Computed values

Within the Boltzmann equation for a metal (on r2SCAN's electron-phonon coupling, with PBEsol's spin-orbit correction), Bi1 Ni1 Zr1 (space group F-43m, cubic) is found to have a mean free path of electrons at 300 K in r2SCAN, with any correction for spin-orbit coupling of 2.5 nm, a phonon-limited resistivity at 300 K of 57.36 μΩ cm, a resistivity at 300 K of a square wire 8 nm wide in r2SCAN, with any correction for spin-orbit coupling of 67.4 μΩ cm, a Drude lifetime of the electrons at 300 K in r2SCAN, with any correction for spin-orbit coupling of 5.1 fs, a ratio of the highest to the lowest resistivity by direction in r2SCAN, with any correction for spin-orbit coupling of 1.00 and a phonon-limited resistivity at 300 K along the best direction in r2SCAN, with any correction for spin-orbit coupling of 57.36 μΩ cm.

Within the Boltzmann equation for a metal (on r2SCAN's electron-phonon coupling, with PBEsol's spin-orbit correction), Ti2TlC (space group P63/mmc) is found to have a mean free path of electrons at 300 K in r2SCAN, with any correction for spin-orbit coupling of 16.7 nm, a phonon-limited resistivity at 300 K of 13.53 μΩ cm, a resistivity at 300 K of a square wire 8 nm wide in r2SCAN, with any correction for spin-orbit coupling of 21.3 μΩ cm, a Drude lifetime of the electrons at 300 K in r2SCAN, with any correction for spin-orbit coupling of 30.2 fs, a ratio of the highest to the lowest resistivity by direction in r2SCAN, with any correction for spin-orbit coupling of 5.77 and a phonon-limited resistivity at 300 K along the best direction in r2SCAN, with any correction for spin-orbit coupling of 9.80 μΩ cm.